DFT results

[r²SCAN] GdTa3O9 [C2/m]: heat capacity Cv at 50 K = 39 J/(mol K), heat capacity Cv at 100 K = 101 J/(mol K), heat capacity Cv at 200 K = 194 J/(mol K), heat capacity Cv at 298 K = 244 J/(mol K), heat capacity Cv at 600 K = 299 J/(mol K), heat capacity Cv at 1000 K = 315 J/(mol K)
[r2SCAN+U] LiCrW₂O₈ [C2/c]: heat capacity Cv at 50 K = 24 J/(mol K), heat capacity Cv at 100 K = 76 J/(mol K), heat capacity Cv at 200 K = 164 J/(mol K), heat capacity Cv at 298 K = 215 J/(mol K), heat capacity Cv at 600 K = 271 J/(mol K), heat capacity Cv at 1000 K = 288 J/(mol K)
[r2SCAN+U] TiV2MoO6 [R3]: heat capacity Cv at 50 K = 15 J/(mol K), heat capacity Cv at 100 K = 62 J/(mol K), heat capacity Cv at 200 K = 146 J/(mol K), heat capacity Cv at 298 K = 190 J/(mol K), heat capacity Cv at 600 K = 232 J/(mol K), heat capacity Cv at 1000 K = 243 J/(mol K)
[r2SCAN+rVV10] Ba₃Al₂P₄ [Pnma]: heat capacity Cv at 50 K = 67.5 J/(mol K), heat capacity Cv at 100 K = 128.7 J/(mol K), heat capacity Cv at 200 K = 185.4 J/(mol K), heat capacity Cv at 298 K = 204.3 J/(mol K), heat capacity Cv at 600 K = 218.7 J/(mol K), heat capacity Cv at 1000 K = 222.3 J/(mol K)